| Crystal | Functional | Remark | Result |
|---|---|---|---|
| AgNbO3/K0.5Ag0.5Nb0.5Sb0.5O3 on SrTiO3(001) | a dielectric-dependent hybrid + spin-orbit coupling | this method failed a lab check: barrier for electrons | conduction band offset E_c(second layer) − E_c(first layer) 1.072 eV |
| Hg0.25Zn0.75S/Zn0.4375Mg0.5625S heterojunction on Zn0.4375Mg0.5625S(001) | HSE06 + spin-orbit coupling | - | conduction band offset E_c(second layer) − E_c(first layer) 0.906 eV; valence band offset E_v(first layer) − E_v(second layer) 0.727 eV; calculated E_g(first layer) 2.303 eV; calculated E_g(second layer) 3.936 eV |